Computed values

Compound, Space group, Case, Functional, Remark, Cleaving energy [J m-2]
trigonal hafnium tin selenide HfSn2Se6, P-31m, "2D form, 2 monolayers", SevenNet-l3i5+D3(BJ) (machine-learned potential), -, 0.4
monoclinic Bi4SbScTe9, Cm, "2D form, 1L nanosheet", r²SCAN+D3(BJ), -, 0.3
NaH3O2, Pbca, "sheet, 1 layer", CHGNet 0.3.0+D3(BJ) (machine-learned potential), -, 0.4
monoclinic ordered GeSe0.75Te0.25, P2_1/m, "2D form, 2 monolayers", rev-vdW-DF2, -, 0.4
monoclinic PtS4Se2Ta2, C2/m, "2D form, 1L nanosheet", rVV10, -, 0.4
Co2TeO3Cl2, P21/m, "sheet, 1 layer", r²SCAN+rVV10, -, 0.8
rhombohedral InSb2Te4, R-3m, "2D form, 1L nanosheet", rev-vdW-DF2, doubtful: two programs disagree under rev-vdW-DF2, 0.5
CoO2, R-3m, "sheet, 2 layers", rVV10, -, 0.5
orthorhombic C3Ge2Si4Sn, Imm2, "2D form, 2 monolayers", rev-vdW-DF2, doubtful: two programs disagree under rev-vdW-DF2, 0.3
rhombohedral Bi2PbPo4, R-3m, "2D form, 2 monolayers", LDA, -, 0.4
triclinic I2PdSe6, P-1, "2D form, 4 monolayers", r²SCAN+D3(BJ)-ATM, -, 0.3
trigonal ordered In0.5Ga0.5Se, P3m1, "2D form, 2 monolayers", PET-OMat-S+D3(BJ) (machine-learned potential), -, 0.3
Zr2S3Se, Pmn21, "sheet, 2 layers", PET-MAD-S 1.6+D3(BJ) (machine-learned potential), -, 0.3
monoclinic Hf2S5SeTi, Cm, "2D form, 1L nanosheet", r²SCAN+D3(BJ), -, 0.4
SbP, P-1, "sheet, 4 layers", rVV10, doubtful, 0.4
rhombohedral tin platinum sulfide Sn3PtS8, R-3m, "2D form, 1L nanosheet", MACE-MPA-0+D3(BJ) (machine-learned potential), -, 0.4